Calculations on ordered ZrTe0.5Se1.5 (Cm) with MACE-MPA-0 (machine-learned potential) yield a formation energy of -1.1 eV per atom.
Calculations on InTiZn (P63/mmc) with LDA yield a formation energy of -0.2 eV per atom.